{"formula": "AgCuO4Pt", "sg": "C2/m", "xc": "r2SCAN", "volume of the conventional unit cell (Z = 4) [Å³]": 336.6}
{"formula": "Co2IrSi6", "sg": "Immm", "xc": "MACE-MPA-0 (machine-learned potential)", "cell volume V [Å³]": 248.0, "number of atoms in the cell": 18, "volume per atom [Å³]": 13.78}
{"formula": "TlNO2", "sg": "Amm2", "xc": "r²SCAN+rVV10", "unit-cell volume [Å³]": 129.1, "number of formula units Z": 2}
{"formula": "HfMoN2", "sg": "Pnnm", "xc": "PET-MAD-S 1.6 (machine-learned potential)", "unit cell volume [Å³]": 88.04, "number of atoms in the cell": 8, "volume per atom [Å³]": 11.00}
{"formula": "Y2AsTe2S", "sg": "P-3m1", "xc": "PBE", "volume of the unit cell (Z = 1) [Å³]": 153.6}
{"formula": "CuSe4V2", "sg": "Fd-3m", "xc": "LDA", "remark": "not the ground state", "volume of the unit cell (56 atoms) [Å³]": 1041}
{"formula": "TiRh3", "sg": "Pm-3m", "xc": "r2SCAN", "conventional cell volume (4 atoms) [Å³]": 55.76}
{"formula": "W2N", "sg": "I41/amd", "xc": "PET-OMAD-S (machine-learned potential)", "cell volume (Z = 4) [Å³]": 143.4, "volume per atom [Å³]": 11.95}
{"formula": "Ag3Pt", "sg": "Pm-3m", "xc": "PBEsol", "volume of the unit cell [Å³]": 64.52, "number of atoms in the cell": 4, "volume per atom [Å³]": 16.13}
{"formula": "Ga3MnNi2", "sg": "P4/mmm", "xc": "r2SCAN", "remark": "not the ground state", "unit-cell volume [Å³]": 75.67, "number of atoms in the cell": 6}
{"formula": "ordered Ba0.5Sr0.5Hf0.5Zr0.5O3", "sg": "Cm", "xc": "PBEsol", "unit-cell volume [Å³]": 280.4, "number of atoms in the cell": 20}
{"formula": "PtSiTa", "sg": "P6_3mc", "xc": "optB88-vdW", "unit cell volume [Å³]": 94.51, "number of formula units Z": 2, "volume per atom [Å³]": 15.75}
{"formula": "Heusler Ni2MnSn", "sg": "Fm-3m", "xc": "BEEF-vdW", "cell volume V (16 atoms) [Å³]": 227.2}
{"formula": "spinel tin nitride", "xc": "PBEsol", "unit cell volume (56 atoms) [Å³]": 740.0}
{"formula": "Ge2Si", "sg": "I4/mmm", "xc": "LDA", "conventional cell volume [Å³]": 101.6, "number of atoms in the cell": 6, "volume per atom [Å³]": 16.94}
{"formula": "ScCmSe3", "sg": "Cmcm", "xc": "r2SCAN", "volume of the unit cell (20 atoms) [Å³]": 485.4}